crystal & symmetry & functional & result \\
\hline
LiHg$_{2}$SbF$_{6}$ & P1, triclinic & r2SCAN & calculated density 5.98 g/cm^3; E$_{coh}$ per atom 3.15 eV per atom \\
LiAgO & I4/mmm, tetragonal & r2SCAN & calculated density 5.49 g/cm^3; decomposition energy (negative if stable) -6 meV/atom; E$_{coh}$ per atom 3.55 eV per atom \\
iron(II) chromate & Cmcm, orthorhombic & r2SCAN+U & calculated density 4.00 g/cm^3; total DOS at the Fermi energy 0.18 per eV per atom \\
Co$_{3}$InSnS$_{2}$ & R-3m, rhombohedral & PBE & calculated density 7.10 g/cm^3; decomposition energy (negative if stable) 20 meV/atom; E$_{coh}$ per atom 4.15 eV per atom; total DOS at the Fermi energy 0.213 per eV per atom \\
RbMnF4 & P4/mbm & PBE & calculated density 3.52 g/cm^3; E$_{coh}$ per atom 4.18 eV per atom \\
Cs2CaGeBr6 & Fm-3m & r2SCAN & calculated density 3.96 g/cm^3; decomposition energy (negative if stable) 31 meV/atom; E$_{coh}$ per atom 3.25 eV per atom \\
AgHfF$_{6}$ & C2/m, monoclinic & r2SCAN & calculated density 4.65 g/cm^3; E$_{coh}$ per atom 4.78 eV per atom \\
CuMnGaO4 & C2/c & r2SCAN & calculated density 5.64 g/cm^3; decomposition energy (negative if stable) 47 meV/atom; E$_{coh}$ per atom 4.72 eV per atom \\